{"formula": "Ag3Bi3S8Ti", "sg": "R-3m, No. 166", "case": "holes", "xc": "r²SCAN + SOC", "remark": "The undoped crystal's own electrons and holes change the coefficient by 10 μV/K or more up to 10¹⁸ per cm³ at 600 K and up to 10¹⁹ at 900 K, and the second set's often at heavier doping and lower temperature too. Those values hang on the gap, and on giving electrons and holes the same relaxation time. r2SCAN usually makes a gap too narrow. HSE06 gives these bands a gap of 0.89 eV", "S at carrier concentration 1e+18 cm⁻³ and T = 300 K [μV/K]": 437, "S at carrier concentration 1e+19 cm⁻³ and T = 300 K [μV/K]": 246, "S at carrier concentration 1e+20 cm⁻³ and T = 300 K [μV/K]": 104, "S at carrier concentration 1e+21 cm⁻³ and T = 300 K [μV/K]": 25}
{"formula": "BiSe3Si", "sg": "R-3, No. 148", "case": "electrons", "xc": "r²SCAN + SOC", "remark": "The undoped crystal's own electrons and holes change the coefficient by 10 μV/K or more up to 10¹⁸ per cm³ at 600 K and up to 10¹⁹ at 900 K, and the second set's often at heavier doping and lower temperature too. Those values hang on the gap, and on giving electrons and holes the same relaxation time. r2SCAN usually makes a gap too narrow. HSE06 gives these bands a gap of 0.72 eV", "S at carrier concentration 1e+18 cm⁻³ and T = 300 K [μV/K]": -317, "S at carrier concentration 1e+19 cm⁻³ and T = 300 K [μV/K]": -146, "S at carrier concentration 1e+20 cm⁻³ and T = 300 K [μV/K]": -60, "S at carrier concentration 1e+21 cm⁻³ and T = 300 K [μV/K]": -45}
{"formula": "Ag2S4SiZn", "sg": "Pmn21, No. 31", "case": "holes", "xc": "r²SCAN + SOC", "S at carrier concentration 1e+18 cm⁻³ and T = 300 K [μV/K]": 554, "S at carrier concentration 1e+19 cm⁻³ and T = 300 K [μV/K]": 357, "S at carrier concentration 1e+20 cm⁻³ and T = 300 K [μV/K]": 178, "S at carrier concentration 1e+21 cm⁻³ and T = 300 K [μV/K]": 64}
{"formula": "Ba3Ge6N2O12", "sg": "P-3, No. 147", "case": "electrons", "xc": "r²SCAN + SOC", "S at carrier concentration 1e+18 cm⁻³ and T = 300 K [μV/K]": -380, "S at carrier concentration 1e+19 cm⁻³ and T = 300 K [μV/K]": -192, "S at carrier concentration 1e+20 cm⁻³ and T = 300 K [μV/K]": -58}
{"formula": "AsCa3P", "sg": "P21/c, No. 14", "case": "holes", "xc": "r²SCAN + SOC", "remark": "The undoped crystal's own electrons and holes change the coefficient by 10 μV/K or more up to 10¹⁸ per cm³ at 900 K, and the second set's often at heavier doping and lower temperature too. Those values hang on the gap, and on giving electrons and holes the same relaxation time. r2SCAN usually makes a gap too narrow. HSE06 gives these bands a gap of 1.48 eV", "S at carrier concentration 1e+18 cm⁻³ and T = 300 K [μV/K]": 552, "S at carrier concentration 1e+19 cm⁻³ and T = 300 K [μV/K]": 355, "S at carrier concentration 1e+20 cm⁻³ and T = 300 K [μV/K]": 170, "S at carrier concentration 1e+21 cm⁻³ and T = 300 K [μV/K]": 73}
{"formula": "MoO7TeZn2", "sg": "P21, No. 4", "case": "holes", "xc": "r²SCAN + SOC", "remark": "The holes are so heavy that they may hop rather than move in bands, which the calculation assumes", "S at carrier concentration 1e+18 cm⁻³ and T = 300 K [μV/K]": 761, "S at carrier concentration 1e+19 cm⁻³ and T = 300 K [μV/K]": 563, "S at carrier concentration 1e+20 cm⁻³ and T = 300 K [μV/K]": 366, "S at carrier concentration 1e+21 cm⁻³ and T = 300 K [μV/K]": 180}
{"formula": "AsSeY", "sg": "Pnma, No. 62", "case": "electrons", "xc": "r²SCAN + SOC", "remark": "The undoped crystal's own electrons and holes change the coefficient by 10 μV/K or more up to 10¹⁹ per cm³ at 300 K, up to 10¹⁹ at 600 K and up to 10²⁰ at 900 K, and the second set's often at heavier doping and lower temperature too. Those values hang on the gap, and on giving electrons and holes the same relaxation time. r2SCAN usually makes a gap too narrow", "S at carrier concentration 1e+18 cm⁻³ and T = 300 K [μV/K]": -133, "S at carrier concentration 1e+19 cm⁻³ and T = 300 K [μV/K]": -207}
{"formula": "CdZnSe2", "sg": "I-42d", "case": "electrons", "xc": "r²SCAN + SOC", "S at carrier concentration 1e+18 cm⁻³ and T = 300 K [μV/K]": -218, "S at carrier concentration 1e+19 cm⁻³ and T = 300 K [μV/K]": -74}
{"formula": "C18H15AgN4O4", "sg": "P-1, No. 2", "case": "holes", "xc": "r²SCAN + SOC", "remark": "The holes are so heavy that they may hop rather than move in bands, which the calculation assumes", "S at carrier concentration 1e+18 cm⁻³ and T = 300 K [μV/K]": 697, "S at carrier concentration 1e+19 cm⁻³ and T = 300 K [μV/K]": 499, "S at carrier concentration 1e+20 cm⁻³ and T = 300 K [μV/K]": 300, "S at carrier concentration 1e+21 cm⁻³ and T = 300 K [μV/K]": 96}
{"formula": "AuBaLaSe2Te", "sg": "Cmcm, No. 63", "case": "holes", "xc": "HSE06 + SOC", "S at carrier concentration 1e+18 cm⁻³ and T = 300 K [μV/K]": 462, "S at carrier concentration 1e+19 cm⁻³ and T = 300 K [μV/K]": 270, "S at carrier concentration 1e+20 cm⁻³ and T = 300 K [μV/K]": 112, "S at carrier concentration 1e+21 cm⁻³ and T = 300 K [μV/K]": 27}
{"formula": "NbSbSi", "sg": "P4/nmm, No. 129", "case": "electrons", "xc": "HSE06 + SOC", "S at carrier concentration 1e+18 cm⁻³ and T = 300 K [μV/K]": -9, "S at carrier concentration 1e+19 cm⁻³ and T = 300 K [μV/K]": -9, "S at carrier concentration 1e+20 cm⁻³ and T = 300 K [μV/K]": -9}
{"formula": "Ga2S3", "sg": "I41md", "case": "electrons", "xc": "r²SCAN + SOC", "S at carrier concentration 1e+18 cm⁻³ and T = 300 K [μV/K]": -546, "S at carrier concentration 1e+19 cm⁻³ and T = 300 K [μV/K]": -350, "S at carrier concentration 1e+20 cm⁻³ and T = 300 K [μV/K]": -166, "S at carrier concentration 1e+21 cm⁻³ and T = 300 K [μV/K]": -51}
{"formula": "HgZnS2", "sg": "Pmn21", "case": "holes", "xc": "r²SCAN + SOC", "remark": "The undoped crystal's own electrons and holes change the coefficient by 10 μV/K or more up to 10¹⁸ per cm³ at 900 K, and the second set's often at heavier doping and lower temperature too. Those values hang on the gap, and on giving electrons and holes the same relaxation time. r2SCAN usually makes a gap too narrow. HSE06 gives these bands a gap of 1.48 eV", "S at carrier concentration 1e+18 cm⁻³ and T = 300 K [μV/K]": 539, "S at carrier concentration 1e+19 cm⁻³ and T = 300 K [μV/K]": 341, "S at carrier concentration 1e+20 cm⁻³ and T = 300 K [μV/K]": 150, "S at carrier concentration 1e+21 cm⁻³ and T = 300 K [μV/K]": 49}
{"formula": "F6PdSr2", "sg": "Cmce, No. 64", "case": "electrons", "xc": "r²SCAN + SOC", "remark": "The electrons are so heavy that they may hop rather than move in bands, which the calculation assumes", "S at carrier concentration 1e+18 cm⁻³ and T = 300 K [μV/K]": -824, "S at carrier concentration 1e+19 cm⁻³ and T = 300 K [μV/K]": -626, "S at carrier concentration 1e+20 cm⁻³ and T = 300 K [μV/K]": -427, "S at carrier concentration 1e+21 cm⁻³ and T = 300 K [μV/K]": -224}
{"formula": "aluminum orthophosphate", "sg": "P21, No. 4", "case": "electrons", "xc": "HSE06 + SOC", "S at carrier concentration 1e+18 cm⁻³ and T = 300 K [μV/K]": -420, "S at carrier concentration 1e+19 cm⁻³ and T = 300 K [μV/K]": -228, "S at carrier concentration 1e+20 cm⁻³ and T = 300 K [μV/K]": -76}
{"formula": "rock-salt ZnO", "sg": "Fm-3m", "case": "electrons", "xc": "r²SCAN + SOC", "S at carrier concentration 1e+18 cm⁻³ and T = 300 K [μV/K]": -299, "S at carrier concentration 1e+19 cm⁻³ and T = 300 K [μV/K]": -125, "S at carrier concentration 1e+20 cm⁻³ and T = 300 K [μV/K]": -32}
{"formula": "CuNb3O8", "sg": "P21/c", "case": "holes", "xc": "HSE06 + SOC", "remark": "The holes are so heavy that they may hop rather than move in bands, which the calculation assumes", "S at carrier concentration 1e+18 cm⁻³ and T = 300 K [μV/K]": 743, "S at carrier concentration 1e+19 cm⁻³ and T = 300 K [μV/K]": 545, "S at carrier concentration 1e+20 cm⁻³ and T = 300 K [μV/K]": 346, "S at carrier concentration 1e+21 cm⁻³ and T = 300 K [μV/K]": 146}
{"formula": "Ba2MgO3", "sg": "C2/c, No. 15", "case": "holes", "xc": "r²SCAN + SOC", "S at carrier concentration 1e+18 cm⁻³ and T = 300 K [μV/K]": 695, "S at carrier concentration 1e+19 cm⁻³ and T = 300 K [μV/K]": 497, "S at carrier concentration 1e+20 cm⁻³ and T = 300 K [μV/K]": 303, "S at carrier concentration 1e+21 cm⁻³ and T = 300 K [μV/K]": 131}
{"formula": "AgCuHgS4Si", "sg": "I-4, No. 82", "case": "electrons", "xc": "r²SCAN + SOC", "remark": "The undoped crystal's own electrons and holes change the coefficient by 10 μV/K or more up to 10¹⁸ per cm³ at 900 K, and the second set's often at heavier doping and lower temperature too. Those values hang on the gap, and on giving electrons and holes the same relaxation time. r2SCAN usually makes a gap too narrow. HSE06 gives these bands a gap of 1.45 eV", "S at carrier concentration 1e+18 cm⁻³ and T = 300 K [μV/K]": -278, "S at carrier concentration 1e+19 cm⁻³ and T = 300 K [μV/K]": -113, "S at carrier concentration 1e+20 cm⁻³ and T = 300 K [μV/K]": -39}
{"formula": "BaZnCr2O8", "sg": "R-3", "case": "electrons", "xc": "r²SCAN + SOC", "remark": "The electrons are so heavy that they may hop rather than move in bands, which the calculation assumes", "S at carrier concentration 1e+18 cm⁻³ and T = 300 K [μV/K]": -761, "S at carrier concentration 1e+19 cm⁻³ and T = 300 K [μV/K]": -563, "S at carrier concentration 1e+20 cm⁻³ and T = 300 K [μV/K]": -364, "S at carrier concentration 1e+21 cm⁻³ and T = 300 K [μV/K]": -167}
{"formula": "lithium aluminum molybdate", "sg": "P-1, No. 2", "case": "electrons", "xc": "HSE06 + SOC", "remark": "The electrons are so heavy that they may hop rather than move in bands, which the calculation assumes", "S at carrier concentration 1e+18 cm⁻³ and T = 300 K [μV/K]": -732, "S at carrier concentration 1e+19 cm⁻³ and T = 300 K [μV/K]": -534, "S at carrier concentration 1e+20 cm⁻³ and T = 300 K [μV/K]": -336, "S at carrier concentration 1e+21 cm⁻³ and T = 300 K [μV/K]": -141}
{"formula": "rutile ZnF2", "sg": "P42/mnm", "case": "holes", "xc": "r²SCAN + SOC", "S at carrier concentration 1e+18 cm⁻³ and T = 300 K [μV/K]": 794, "S at carrier concentration 1e+19 cm⁻³ and T = 300 K [μV/K]": 597, "S at carrier concentration 1e+20 cm⁻³ and T = 300 K [μV/K]": 406, "S at carrier concentration 1e+21 cm⁻³ and T = 300 K [μV/K]": 239}
{"formula": "MoP2O8", "sg": "P21212", "case": "holes", "xc": "HSE06 + SOC", "remark": "The holes are so heavy that they may hop rather than move in bands, which the calculation assumes", "S at carrier concentration 1e+18 cm⁻³ and T = 300 K [μV/K]": 770, "S at carrier concentration 1e+19 cm⁻³ and T = 300 K [μV/K]": 571, "S at carrier concentration 1e+20 cm⁻³ and T = 300 K [μV/K]": 373, "S at carrier concentration 1e+21 cm⁻³ and T = 300 K [μV/K]": 176}
{"formula": "Cu2HgSiTeS3", "sg": "Cm", "case": "holes", "xc": "r²SCAN + SOC", "remark": "The undoped crystal's own electrons and holes change the coefficient by 10 μV/K or more up to 10¹⁸ per cm³ at 600 K and up to 10¹⁹ at 900 K, and the second set's often at heavier doping and lower temperature too. Those values, of which some even have their sign reversed, hang on the gap, and on giving electrons and holes the same relaxation time. r2SCAN usually makes a gap too narrow. HSE06 gives these bands a gap of 1.21 eV", "S at carrier concentration 1e+18 cm⁻³ and T = 300 K [μV/K]": 603, "S at carrier concentration 1e+19 cm⁻³ and T = 300 K [μV/K]": 406, "S at carrier concentration 1e+20 cm⁻³ and T = 300 K [μV/K]": 215, "S at carrier concentration 1e+21 cm⁻³ and T = 300 K [μV/K]": 76}